ClI2Li3 (Imm2), (100) facet, 4.3 Å thick layer
functional: GGA-PBEsol
surface energy σ: 0.14 J/m2

BiScSe3 (Fddd)
functional: r2SCAN+rVV10
mass density: 6.01 g/cc
energy relative to competing phases: 41 meV atom⁻¹
cohesion energy: 4.14 eV/atom

CrF5 (chromium fluoride) (P21)
functional: r2SCAN+U+rVV10
elastic stiffness C46: 0.1 GPa

Zn4P6N12Te (I-43m)
functional: r²SCAN
remark: signs depend on the cell's orientation
lattice-mediated part of the Pockels coefficient r41: -0.13 pm/V

Pt3SSe5 (P31m), ε_[11-20] = +1%, uniaxial
functional: rev-vdW-DF2
energy relative to the unstrained structure: 0.752 meV atom⁻¹
tension-positive uniaxial stress: 1.103 GPa

PdAgAuSn2 (P4/nmm)
functional: r²SCAN
reflectance (λ = 450 nm): 71 %
reflectance (λ = 550 nm): 76 %
reflectance (λ = 633 nm): 75 %
reflectance (λ = 650 nm): 75 %

Ta5Al3 (Cmmm)
functional: r²SCAN
average volume per atom: 17.0 A^3/atom

Ca2ZnSi2 (calcium zinc silicide) (C2/m)
functional: r²SCAN
bulk modulus K: 56 GPa